With r²SCAN, we obtain for Ni₃K₂S₄ (#70) a vibrational free energy (50 K) of 38 meV/atom, a vibrational free energy (100 K) of 34 meV/atom, a vibrational free energy (200 K) of 18 meV/atom, a vibrational free energy (298 K) of -9 meV/atom, a vibrational free energy (600 K) of -133 meV/atom and a vibrational free energy (1000 K) of -357 meV/atom.
With r2SCAN+U, we obtain for VAlSbO₆ (#102) a vibrational free energy (50 K) of 82 meV/atom, a vibrational free energy (100 K) of 81 meV/atom, a vibrational free energy (200 K) of 76 meV/atom, a vibrational free energy (298 K) of 65 meV/atom, a vibrational free energy (600 K) of -1 meV/atom and a vibrational free energy (1000 K) of -142 meV/atom.
Calculations on BaCd2Ge2 (I4/mmm) with r²SCAN yield a vibrational free energy (50 K) of 18 meV/atom, a vibrational free energy (100 K) of 11 meV/atom, a vibrational free energy (200 K) of -19 meV/atom, a vibrational free energy (298 K) of -60 meV/atom, a vibrational free energy (600 K) of -231 meV/atom and a vibrational free energy (1000 K) of -517 meV/atom.
With r2SCAN+U+rVV10, we obtain for Cr₃In₂F₈ (#2) a vibrational free energy (50 K) of 43 meV/atom, a vibrational free energy (100 K) of 39 meV/atom, a vibrational free energy (200 K) of 21 meV/atom, a vibrational free energy (298 K) of -6 meV/atom, a vibrational free energy (600 K) of -129 meV/atom and a vibrational free energy (1000 K) of -349 meV/atom.
With r2SCAN+U, we obtain for double perovskite TaCrCa₂O₆ a vibrational free energy (50 K) of 66 meV/atom, a vibrational free energy (100 K) of 65 meV/atom, a vibrational free energy (200 K) of 57 meV/atom, a vibrational free energy (298 K) of 42 meV/atom, a vibrational free energy (600 K) of -42 meV/atom and a vibrational free energy (1000 K) of -208 meV/atom.
With r²SCAN, we obtain for Zr₃Gd₄O₁₂ (#2) a vibrational free energy (50 K) of 60 meV/atom, a vibrational free energy (100 K) of 59 meV/atom, a vibrational free energy (200 K) of 49 meV/atom, a vibrational free energy (298 K) of 32 meV/atom, a vibrational free energy (600 K) of -59 meV/atom and a vibrational free energy (1000 K) of -236 meV/atom.
Calculations on AlGaCoO₄ (#91) with r2SCAN+U yield a vibrational free energy (50 K) of 76 meV/atom, a vibrational free energy (100 K) of 76 meV/atom, a vibrational free energy (200 K) of 70 meV/atom, a vibrational free energy (298 K) of 58 meV/atom, a vibrational free energy (600 K) of -14 meV/atom and a vibrational free energy (1000 K) of -162 meV/atom.
Calculations on C8H12Br4 (P21/c) with r2SCAN+rVV10 yield a vibrational free energy (50 K) of 210 meV/atom, a vibrational free energy (100 K) of 208 meV/atom, a vibrational free energy (200 K) of 199 meV/atom, a vibrational free energy (298 K) of 187 meV/atom, a vibrational free energy (600 K) of 131 meV/atom and a vibrational free energy (1000 K) of 20 meV/atom.